Formula	Space group	Method	Result
rhombohedral Pr$_2$CoAlO$_6$	R$\bar{3}$	r²SCAN, quasi-harmonic to first order, at constant pressure, with the electrons' part, if any	r2SCAN isobaric heat capacity at room temperature 191 J/(mol K)
rhombohedral LiSbTe$_2$	R$\bar{3}$m	GGA-PBEsol	entropy S at T = 298.15 K 174.92 J/(mol K)